{"compound": "tetragonal yttrium oxide fluoride", "space_group": "#129", "system": "S-for-F substitution (S_F)", "method": "r²SCAN with HSE06 band edges", "unpaired electron count at charge +3": 2, "unpaired electron count at charge +2": 1, "unpaired electron count at charge +1": 0.00, "unpaired electron count at charge -1": 0.00}
{"compound": "Co4EuP3", "space_group": "#123", "method": "r²SCAN", "transverse wave speed cT in a polycrystalline solid [km s⁻¹]": 3.378, "Debye temperature from elastic wave velocities [K]": 466.1}
{"compound": "Er2BaSe4", "space_group": "#62", "method": "r²SCAN+rVV10", "Ba-site Vzz [×10²¹ V/m²]": 3.26, "EFG asymmetry (Ba)": 0.50, "absolute value of eQV_zz/h at the barium nucleus [MHz]": 18.6, "frequency of the uppermost Ba NQR line [MHz]": 9.67}
{"compound": "AlGeSe", "space_group": "#166", "system": "at T = 600 K", "method": "r²SCAN+rVV10", "median MFP of heat-carrying phonons [nm]": 53, "median speed of heat-carrying phonons [km s⁻¹]": 2.3, "median relaxation time of heat-carrying phonons [ps]": 20}
{"compound": "CaTiO3/La0.5Y0.5AlO3 on CaTiO3(001)", "method": "a dielectric-dependent hybrid+SOC", "valence band lineup (first layer measured from the second layer) [eV]": 0.263, "calculated bandgap of the first layer [eV]": 3.919, "calculated bandgap of the second layer [eV]": 6.579}
{"compound": "IrNiTi2", "space_group": "#225", "system": "(100)-oriented surface, a half-occupied layer of Ti termination above NiIr", "method": "r²SCAN", "surface energy γ [J/m2]": 2.57}
{"compound": "IrThBa2O6", "space_group": "#225", "method": "r²SCAN", "net spin moment [μB/atom]": 0.10}
{"compound": "Bi15Sc16HfS48", "space_group": "R3", "method": "r²SCAN", "calculated density [g/cm3]": 4.86, "E_coh [eV atom⁻¹]": 4.39}
{"compound": "Tl2LaTbSe4", "space_group": "P2/m", "method": "r²SCAN+rVV10", "remark": "4f levels left out", "energy above the convex hull [meV per atom]": 8, "calculated density [g/cm3]": 7.04, "energy of formation including the spin-orbit interaction [eV atom⁻¹]": -1.586}
{"compound": "In2NiCo2", "space_group": "#160", "method": "PBEsol", "net spin moment [μB/atom]": 0.55}
{"compound": "Hf3CP2", "space_group": "#164", "method": "r²SCAN", "formation energy [eV atom⁻¹]": -1.22}
{"compound": "MoP2O7", "space_group": "#4", "method": "r²SCAN+U", "⟨μ_spin(Mo)⟩ including induced moments [μ_B]": 2}
{"compound": "CaNi", "space_group": "Pnma", "method": "r²SCAN", "Ca 3d projected DOS at the Fermi level (states/eV per Ca atom)": 0.18, "Ni 3d projected DOS at the Fermi level (states/eV per Ni atom)": 0.35}
{"compound": "HfCs2Te3O12", "space_group": "#166", "method": "r²SCAN+SOC", "magnitude of the valence-band spin splitting [meV]": 0.00, "valence-band spin-splitting constant [eV Å]": 0.00, "CB spin splitting [meV]": 0.00, "conduction-band spin-splitting constant α [eV Å]": 0.00}
{"compound": "ordered Sn0.0625Ge0.875Si0.0625", "space_group": "#156", "method": "PET-OMAD-S (machine-learned potential)", "GH [GPa]": 37.09, "VRH-averaged elastic modulus E [GPa]": 92.29, "c11 [GPa]": 111.1, "c12 [GPa]": 36.39, "c13 [GPa]": 29.33, "c33 [GPa]": 129.2}
{"compound": "Cd5MgS6", "space_group": "#8", "system": "biaxially strained by -2.4% in the (010) plane", "method": "r²SCAN", "a-axis lattice constant [Å]": 6.981, "cell parameter along the b axis [Å]": 12.70, "unit cell dimension c [Å]": 6.981, "calculated density [g/cm3]": 4.430, "average nearest-neighbor distance ⟨dNN⟩ [Å]": 2.485, "shortest Cd–neighbor distance in the first coordination shell [Å]": 2.519}